Calculations on Heusler Co2FeGa (at 600 K) with r2SCAN meta-GGA (remark: metallic, and in good metals electrons carry most of the heat; by PBEsol, their part is 120 W/(m K) at 300 K; the lattice part leaves out scattering by electrons, so may be too high) yield a lattice thermal conductivity κL of 14 W/(m·K), a κ_lat without phonon-isotope scattering of 15 W/(m·K), a lattice thermal conductivity at a grain size of 100 nm of 12 W/(m·K), a lattice component of thermal diffusivity of 4.1 mm²/s, a CV/V of 3.55 MJ/(m³ K) and a heat-capacity-weighted anharmonic linewidth (% of frequency) of 0.96.
With r2SCAN meta-GGA, we obtain for the molybdenum gallium germanide MoGaGe [P3212, no. 153] a modulus of rigidity of 120 GPa and a Young's modulus (Y) of 293 GPa.
Calculations on intermetallic YbPdCu4 [F-43m, no. 216] with r2SCAN meta-GGA yield a D(EF) of 0.46 per eV per atom.
With r2SCAN meta-GGA, we obtain for the lanthanum nickel germanide La6Ni2Ge [Immm, no. 71] a plasma energy of 1.98 eV, an rms Fermi velocity ⟨v_F²⟩^(1/2) of 2.25 ×10⁵ m/s, a product of resistivity and mean free path of 30.1 ×10⁻¹⁶ Ω m², a plasma frequency along the direction where it is lowest of 1.71 eV, a highest plasma frequency ωp in any direction of 2.14 eV and a ρλ product along the best axis of 27.1 ×10⁻¹⁶ Ω m².
Calculations on a (112)-oriented surface of thallium copper tin telluride Tl2Cu2SnTe4 [Ibam, no. 72] with r2SCAN meta-GGA yield a workfunction of 4.8 eV.
With GFN1-xTB (tight binding), we obtain for a two-dimensional crystal of tungsten sulfide WS2 (-0.5% biaxial strain in its plane) a calculated bandgap energy of 2.2 eV.
Calculations on an ordered Hg0.5Zn0.5Te(001) slab [P-4m2, no. 115] (top layer half a plane of Hg, then Te, from the bulk band edges) with r²SCAN+rVV10 yield a CBM depth below vacuum of 4.4 eV.
With r2SCAN meta-GGA, we obtain for a (101)-oriented slab of intermetallic LaPdBi2 (about 8 Å thick (on the ordered crystal's own axes), with Pb for the outermost Bi) a N(E) within ~0.2 eV of EF of 0.398 states/eV per atom.
Calculations on the ruthenium tin silicide Ru3Sn2Si [Cmmm, no. 65] with DFT (PBEsol) yield a volume of 15 Å³/atom.
Calculations on a Zn0.0625Cd0.9375Se/Zn0.4375Cd0.5625S0.5Te0.5 heterostructure, pseudomorphic on ZnS0.3125Te0.6875(001) with HSE06 with spin–orbit coupling yield a conduction-band edge of Zn0.4375Cd0.5625S0.5Te0.5 above that of Zn0.0625Cd0.9375Se of 0.586 eV, a valence-band edge of Zn0.0625Cd0.9375Se above that of Zn0.4375Cd0.5625S0.5Te0.5 of -0.419 eV, a calculated energy gap of Zn0.0625Cd0.9375Se of 1.347 eV and a calculated energy gap of Zn0.4375Cd0.5625S0.5Te0.5 of 1.514 eV.
With r2SCAN meta-GGA, we obtain for intermetallic Ca2MnIr2 [Immm, no. 71] an electric field gradient Vzz at Ca of -3.42 ×10²¹ V/m², an electric field gradient asymmetry η at the calcium nucleus of 0.73, a magnitude of e²qQ/h at the Ca site of 3.38 MHz, a highest Ca NQR frequency of 0.682 MHz, an electric field gradient Vzz at Mn of 9.46 ×10²¹ V/m² and an electric field gradient asymmetry η at the manganese nucleus of 0.63.
Calculations on intermetallic FePd2Rh [I-4m2, no. 119] with DFT (PBEsol) yield a N(E) within ~0.2 eV of EF of 1.291 states/eV per atom, a mean carrier speed at the Fermi energy of 2.480 10⁵ m/s, a spin polarization near the Fermi level of 6.21 %, a maximum local spin moment of 3.059 μB, a magneto-crystalline anisotropy energy per atom (positive values indicate an easy axis) of -0.191 meV atom⁻¹ and a magnetocrystalline anisotropy energy density (positive for an easy axis) of -2.237 MJ/m³.
With r2SCAN meta-GGA, we obtain for fresnoite (Ba2TiSi2O8) (remark: signs depend on the cell's orientation) a r51^ion of 3.43 pm/V, a r13^ion of 1.58 pm/V and a r33^ion of -0.12 pm/V.
Calculations on K2NdP5O15 [Cc, no. 9] with r2SCAN meta-GGA (remark: 4f moments left out) yield a magnetic moment per atom of 0.0 Bohr magnetons per atom.
Calculations on langasite-type Sr3Fe3SbSi2O14 with r²SCAN+U yield a linear strain along a (%) per 1% increase in volume of 0.40 and a Δc/c0 in percent at a ΔV/V0 of 1% of 0.21.
Calculations on Li2WSi2O7 [P-1, no. 2] with HSE06 hybrid DFT yield a calculated bandgap energy of 1.9 eV.
Calculations on the potassium iron selenide KFe2Se3 [Cmcm, no. 63] with r2SCAN meta-GGA yield a bulk-to-shear modulus ratio of 1.96, a vl of 2.80 km s⁻¹, a vt of 1.54 km s⁻¹, a mean sound speed of 1.72 km s⁻¹, a θD of 173 K and a κ_min of 0.37 W/(m·K).
Calculations on the rubidium copper silver arsenide Rb4CuAgAs2 [C2/m, no. 12] with r²SCAN+rVV10 yield a conduction-band effective mass at 12° from the c axis of 0.28 m_e, a me*[010] of 0.54 m_e and an electron effective mass at 12° from the normal to the bc plane of 0.65 m_e.
Calculations on intermetallic V2Zn [P21/m, no. 11] with r2SCAN meta-GGA yield an enthalpy of formation of 0.0 eV atom⁻¹.
With r2SCAN meta-GGA, we obtain for the titanium ruthenium oxide TiRu3O8 [Immm, no. 71] (at 600 K) a wavenumber below which vibrational modes carry 50% of the heat current of 89 cm^-1 and a wavenumber below which vibrational modes carry 90% of the heat current of 228 cm^-1.
With r²SCAN+rVV10, we obtain for trigonal NiTe2(0001) on top of orthorhombic AlInN2(110) [wurtzite (10-10)] a smallest cross-interface atomic separation of 2.27 Å and an interface dipole potential of 0.487 eV.
Calculations on Mg5Pt6Cu [Immm] with r2SCAN meta-GGA yield an electric field gradient Vzz at Cu of -1.49 ×10²¹ V/m², an electric field gradient asymmetry η at the copper nucleus of 0.00, a magnitude of e²qQ/h at the Cu site of 7.95 MHz and a highest Cu NQR frequency of 3.98 MHz.
With r2SCAN meta-GGA, we obtain for intermetallic LaIrCuAl5 [Imm2, no. 44] a lightness (L*) of 81, a CIE a* of -1, a b* value of 1 and a C* value in CIELAB color space of 2.
Calculations on Y2Se2S [Immm, no. 71] (at 300 K) with r²SCAN+rVV10 yield a frequency at which the normalised accumulated lattice thermal conductivity for 100 nm crystallites reaches 50% of 74 cm^-1 and a frequency at which the normalised accumulated lattice thermal conductivity for 100 nm crystallites reaches 90% of 153 cm^-1.
Calculations on C15H12CrN2O2S2 [P-1] with r²SCAN+rVV10 yield an electric field gradient Vzz at Cr of 6.73 ×10²¹ V/m², an electric field gradient asymmetry η at the chromium nucleus of 0.33, a magnitude of e²qQ/h at the Cr site of 24.4 MHz and a highest Cr NQR frequency of 12.4 MHz.
With r2SCAN meta-GGA, we obtain for the HfPd3/InAlP2(001) metal-semiconductor junction an interface energy E_int of 1.07 J m⁻².
With r²SCAN+rVV10, we obtain for an AgCuZnGeTe4(110) slab [I-4, no. 82] (top layer Te, then ZnGe and, on the other side, top layer AgCuTe2, then Te) an averaged surface energy E_surf of 0.49 J m⁻² and a mean tensile surface stress averaged over in-plane directions of 0.7 N/m.
Calculations on intermetallic SrPbBi2 [P4/mmm, no. 123] (on the lattice of SrGaBi2) with r²SCAN+SOC yield a N(E) within ~0.2 eV of EF of 0.506 states/eV per atom and a mean carrier speed at the Fermi energy of 6.547 10⁵ m/s.
Calculations on the (100) surface of ZrCuGa [Pnma] (6.5 Å film) with HISS yield a calculated bandgap energy of 0.0 eV.
Calculations on orthorhombic CaSO4(001) on top of cubic BAs(110) with r²SCAN+rVV10 yield a W_sep of 0.230 J m⁻², a smallest cross-interface atomic separation of 3.07 Å and an interface dipole potential of -0.00876 eV.
With r2SCAN meta-GGA, we obtain for AgIn12Bi3 [P4/mmm] a 6s orbital population per Bi atom (occupied states) of 1.8, an EF-referenced center of mass of the occupied Bi 6s partial DOS of -10.65 eV, a 6p orbital population per Bi atom (occupied states) of 3.1 and an EF-referenced center of mass of the occupied Bi 6p partial DOS of -2.62 eV.
With HSE06 hybrid DFT, we obtain for a (10-14)-oriented surface of sodium dysprosium selenide NaDySe2 [R-3m, no. 166] (top layer NaDySe2, then NaDySe2, from the bulk band edges) (remark: 4f levels left out) a VBM depth below vacuum of 5.5 eV.